| Crystal | Space group | Functional | Result |
|---|---|---|---|
| Na3Al(HPO4)(PO4)(OH) | C2/m | r²SCAN | O 2p orbital occupancy per atom 5.1; band center ε_2p − E_VBM of occupied O states -3.02 eV |
| Ni2NbIn | Fm-3m | r²SCAN | In 5p orbital occupancy per atom 2.6; occupied In 5p band center relative to the Fermi level -3.57 eV |
| BaAgAuF6 | C2 | r²SCAN | Ag 4d orbital occupancy per atom 9.8; band center ε_4d − E_VBM of occupied Ag states -2.08 eV; Ba 5p orbital occupancy per atom 6.0; band center ε_5p − E_VBM of occupied Ba states -11.05 eV; Au 5d orbital occupancy per atom 8.7; band center ε_5d − E_VBM of occupied Au states -5.15 eV |
| Sc8CO3N4 | R-3m | r²SCAN | N 2p orbital occupancy per atom 4.3; occupied N 2p band center relative to the Fermi level -4.29 eV |